Calculated properties

| formula | theory | remark | result |
|---|---|---|---|
| Immm LiC(112) on Pnma InSbS3(001) | r²SCAN+rVV10 | - | ideal work of separation (W$_{sep}$) 0.24 J/m²; minimum interfacial distance 2.44 Å; potential step due to the interface dipole -0.51 eV |
| C2/m Hf2Te(100) on Pnma LaYO3(110) | r²SCAN+rVV10 | this method failed a lab check: work of separation | ideal work of separation (W$_{sep}$) 1.34 J/m² |
| FeNi$_{3}$(110)/NiO(100) | r²SCAN+rVV10 | this method failed a lab check: work of separation | ideal work of separation (W$_{sep}$) 1.95 J/m² |
| CoB(210)/BiI$_{3}$(01-12) | r²SCAN+rVV10 | this method failed a lab check: work of separation | ideal work of separation (W$_{sep}$) 0.81 J/m² |
| P-3m1 MgBr2(0001) on F-43m BAs(110) | r²SCAN+rVV10 | - | ideal work of separation (W$_{sep}$) 0.208 J/m²; minimum interfacial distance 3.69 Å; potential step due to the interface dipole -0.125 eV |
| F-43m SiC(110) on F-43m BP(110) | r²SCAN+rVV10 | - | ideal work of separation (W$_{sep}$) 4.86 J/m²; minimum interfacial distance 1.68 Å; potential step due to the interface dipole -0.722 eV |
| TiW(100) [bcc (100)]/TiC(100) | r²SCAN+rVV10 | - | ideal work of separation (W$_{sep}$) 4.89 J/m²; minimum interfacial distance 2.02 Å; contact potential difference Φ(TiW) − Φ(TiC) -0.523 eV |
| rhombohedral BaTiO$_{3}$(11-20)/Sr$_{2}$TiO$_{4}$(001) | r²SCAN+rVV10 | - | ideal work of separation (W$_{sep}$) 0.73 J/m²; minimum interfacial distance 2.41 Å; potential step due to the interface dipole 1.02 eV |